Within r2SCAN meta-GGA, Hf<sub>3</sub>Ni<sub>4</sub>Si<sub>4</sub> (space group Immm) is found to have a cell volume V (Z = 2) of 303.8 Å³. Within r2SCAN meta-GGA, BaMgPt (space group Pnma) is found to have a cell volume V (Z = 4) of 321.4 Å³ and a volume per atom of 26.78 Å³. LaRu<sub>2</sub>P<sub>2</sub> (space group I4/mmm) was studied in r2SCAN meta-GGA, where its volume of the unit cell (10 atoms) equals 177.9 Å³ and its volume per atom equals 17.79 Å³. AuCdSb (space group F-43m) was studied in DFT (PBE), where its unit-cell volume (12 atoms) equals 297.4 Å³.